Cd6Sb3As in R-3m, rhombohedral by DFT (r2SCAN) → cell volume (hexagonal axes) 890.0 Å³, number of formula units Z 3
ScPt3Ga6 in P6_3/mcm, hexagonal by DFT (r2SCAN) → conventional cell volume 653.6 Å³, number of atoms in the cell 40